1. amorphous Si-Y-Al-Mg-O-N (cation ratio Si:Y:Al:Mg = 73:11:10:6, N/(N+O) = 0.2): r²SCAN+rVV10 (remark: a learned potential made the glass) mass per unit volume 3.02 g/cm^3
2. Ge₁₇In₁₁Te₄₆Se₂₆ glass: r²SCAN+rVV10 (remark: a learned potential made the glass) density (d) 5.275 g/cm^3, Young's modulus (Y) 20.940 GPa, average CN 2.803, average nearest-neighbor bond length 2.658 Å, energy of formation -0.133 eV per atom
3. monoclinic InZn₂ intermetallic [C2/m]: DFT (PBEsol) theoretical density 7.584 g/cm^3, mean nearest-neighbor separation 2.760 Å, a-axis length 4.186 Å, cell length b 4.197 Å, c lattice constant 6.445 Å, angle between the a and c axes of the conventional cell 108.2 °
4. 46Ta₂O₅–54TiO₂ glass (mol%): r²SCAN+rVV10 (remark: a learned potential made the glass) density (d) 6.440 g/cm^3, Young's modulus (Y) 95.328 GPa, avg. CN of cations 5.539, average nearest-neighbor bond length 1.939 Å, energy of formation -3.109 eV per atom
5. As₄₉Se₅₁ glass: r²SCAN+rVV10 (remark: a learned potential made the glass) mass per unit volume 4.47 g/cm^3
6. hexagonal Ti₂Pd₃Pt₃ intermetallic [P6₃/mmc]: r2SCAN meta-GGA theoretical density 13.94 g/cm^3, formation energy with respect to competing phases -9 meV per atom, crystal binding energy relative to isolated atoms 5.66 eV per atom, density of states at the Fermi level 0.23 per eV per atom
7. cubic scandium tungsten nitride Sc₂WN₄ [Fd3̄m]: r2SCAN meta-GGA theoretical density 6.43 g/cm^3, crystal binding energy relative to isolated atoms 6.44 eV per atom
8. cubic Ba₁₆Zn₈OsW₇O₄₈ [Fm3̄m]: r2SCAN meta-GGA theoretical density 7.69 g/cm^3, formation energy with respect to competing phases 0 meV per atom, crystal binding energy relative to isolated atoms 5.69 eV per atom
9. orthorhombic Zn₂InGa₄ intermetallic [Immm]: r2SCAN meta-GGA theoretical density 6.79 g/cm^3
10. tetragonal Zr₂VAl₃ intermetallic [P4/mmm]: r2SCAN meta-GGA theoretical density 4.90 g/cm^3, formation energy with respect to competing phases 150 meV per atom, crystal binding energy relative to isolated atoms 4.85 eV per atom, density of states at the Fermi level 0.72 per eV per atom
11. rhombohedral TiNb₂Te₄Se₂ [R3m]: r²SCAN+rVV10 theoretical density 6.46 g/cm^3
12. GeNb2O5 [P21/c]: r2SCAN meta-GGA theoretical density 5.40 g/cm^3, formation energy with respect to competing phases 130 meV per atom, crystal binding energy relative to isolated atoms 6.27 eV per atom
13. tetragonal Ba₂Pd₄ZnIn₃ intermetallic [P4̄m2]: r2SCAN meta-GGA theoretical density 7.69 g/cm^3
14. Al₀.₇₅Mg₀.₂₅O₁.₁₇₉N₀.₁₃₁ glass: r²SCAN+rVV10 (remark: a learned potential made the glass) density (d) 3.072 g/cm^3, Young's modulus (Y) 149.307 GPa, avg. CN of cations 4.492, average nearest-neighbor bond length 1.869 Å, energy of formation -2.945 eV per atom
15. amorphous Zr73Si27: r2SCAN meta-GGA (remark: a learned potential made the glass) mass per unit volume 5.98 g/cm^3
16. Co₉₀Hf₁₀ glass: r2SCAN meta-GGA (remark: a learned potential made the glass) density (d) 9.916 g/cm^3, energy of formation 0.013 eV per atom
17. cubic perovskite SrMnO₃: r2SCAN meta-GGA theoretical density 5.81 g/cm^3, formation energy with respect to competing phases 38 meV per atom, crystal binding energy relative to isolated atoms 5.30 eV per atom
18. orthorhombic K₃BaTcSb₃F₂₄ [Pmm2]: r2SCAN meta-GGA theoretical density 3.66 g/cm^3, formation energy with respect to competing phases 29 meV per atom, crystal binding energy relative to isolated atoms 4.06 eV per atom
19. Li2Sr3Mg2Al2N6 [Cm]: r2SCAN meta-GGA theoretical density 3.87 g/cm^3, formation energy with respect to competing phases 35 meV per atom, crystal binding energy relative to isolated atoms 4.20 eV per atom
20. Hf2Se3S [P-3m1]: r²SCAN+D3(BJ) theoretical density 7.049 g/cm^3, mean nearest-neighbor separation 2.616 Å, a-axis length 7.439 Å, c lattice constant 6.154 Å, avg. distance from S to its 3 NNs 2.552 Å, avg. distance from Se to its 3 NNs 2.664 Å
21. monoclinic hafnium titanium tin oxide HfTiSnO₆ [P2₁/c]: r2SCAN meta-GGA theoretical density 7.14 g/cm^3, formation energy with respect to competing phases 37 meV per atom, crystal binding energy relative to isolated atoms 6.45 eV per atom
22. tetragonal Pd₂AgCu₃ intermetallic [P4/mmm]: r2SCAN meta-GGA theoretical density 10.42 g/cm^3, mean nearest-neighbor separation 2.587 Å, a-axis length 3.024 Å, c lattice constant 8.908 Å, minimum pair distance r_min around Pd sites 2.569 Å
23. triclinic rubidium thallium phosphide Rb₂TlP₇ [P1]: r²SCAN+rVV10 theoretical density 3.50 g/cm^3, formation energy with respect to competing phases 33 meV per atom, crystal binding energy relative to isolated atoms 3.21 eV per atom
24. cubic PdAl₂ intermetallic [Fm3̄m]: r2SCAN meta-GGA theoretical density 5.19 g/cm^3, crystal binding energy relative to isolated atoms 4.40 eV per atom, density of states at the Fermi level 0.367 per eV per atom
25. Sc2Se [Pnma]: r2SCAN meta-GGA theoretical density 4.55 g/cm^3
26. orthorhombic CdGaAsO [Pca2₁]: r²SCAN+rVV10 theoretical density 6.25 g/cm^3, formation energy with respect to competing phases 102 meV per atom, crystal binding energy relative to isolated atoms 3.50 eV per atom, density of states at the Fermi level 0.15 per eV per atom
27. triclinic Te₂Se₂O₃ [P1̄]: r²SCAN+rVV10 theoretical density 4.77 g/cm^3, formation energy with respect to competing phases 52 meV per atom, crystal binding energy relative to isolated atoms 3.38 eV per atom
28. Ti5VCN5 [P3m1]: r2SCAN meta-GGA theoretical density 5.460 g/cm^3, mean nearest-neighbor separation 2.103 Å, a-axis length 2.991 Å, c lattice constant 14.62 Å, average of the 6 shortest interatomic distances from the V site 2.086 Å
29. Zn16Sn8Si8BiP31 [P1]: r2SCAN meta-GGA theoretical density 4.19 g/cm^3, formation energy with respect to competing phases 27 meV per atom, crystal binding energy relative to isolated atoms 3.34 eV per atom
30. monoclinic gold hafnium titanium oxide AuHf₈Ti₁₅O₄₈ [Cm]: r2SCAN meta-GGA theoretical density 6.21 g/cm^3, formation energy with respect to competing phases 71 meV per atom, crystal binding energy relative to isolated atoms 6.90 eV per atom
31. orthorhombic cadmium beryllium oxide Cd₂BeO₃ [Pmc2₁]: r2SCAN meta-GGA theoretical density 7.01 g/cm^3, formation energy with respect to competing phases 46 meV per atom, crystal binding energy relative to isolated atoms 4.19 eV per atom
32. Fe₇₃B₂₇ glass: r2SCAN meta-GGA (remark: a learned potential made the glass) density (d) 7.219 g/cm^3, average CN 11.995, average nearest-neighbor bond length 2.426 Å, energy of formation -0.013 eV per atom